Computed values

With r2SCAN meta-GGA, we obtain for ScVB4 in P6/mmm a unit-cell volume of 52.61 Å³ and a number of formula units Z of 1.

Calculations on TiKRbCl6 in I-4, No. 82 with HSE06 hybrid DFT yield a cell volume (Z = 2) of 511.2 Å³ and a volume per atom of 28.40 Å³.

With vdW-DF-cx, we obtain for Cr5B3 in I4/mcm, No. 140 a unit cell volume of 288.0 Å³ and a number of atoms in the cell of 32.

With GGA-PBE, we obtain for SnHf2N4 in Imma a conventional cell volume of 380.6 Å³, a number of atoms in the cell of 28 and a volume per atom of 13.59 Å³.

Calculations on AlLuYLaO6 in R3, No. 146 with SevenNet-l3i5 (machine-learned potential) yield a unit cell volume (hexagonal axes) of 380.1 Å³ and a number of formula units Z of 3.

With r2SCAN meta-GGA, we obtain for Co2Ir3 in I4/mmm, No. 139 (remark: doubtful) a unit cell volume (Z = 2) of 129.9 Å³.

Calculations on Zn2P2S6 in C2/m with revTPSS yield a volume of the conventional unit cell (Z = 2) of 504.0 Å³.

Calculations on zinc-blende CdTe in F-43m, No. 216 with GGA-PBEsol yield a unit cell volume of 273.7 Å³, a number of formula units Z of 4 and a volume per atom of 34.21 Å³.